Simulation summary

[r2SCAN+rVV10] C₁₂H₁₈N₂S₄ [P2₁/c, monoclinic]: mean Bader charge (C) = 0.12 e, mean Bader charge (H) = 0.05 e, mean Bader charge (N) = -1.27 e, mean Bader charge (S) = 0.05 e
[DFT-r2SCAN] BaMg₄Ag₂Au [R3̄m, rhombohedral]: site moments (Ba) = 0.08 μB